Calculated properties

Compound & Space group & Method & E$_{hull}$ [meV/atom] & Crystal binding energy relative to isolated atoms [eV per atom] & Density [g/cm^3] & E$_{form}$ (SOC) [eV per atom] \\
\hline
Sb$_{2}$TeI & R$\bar{3}$m & r2SCAN+rVV10 & 25 & 2.56 & 5.76 & -0.163 \\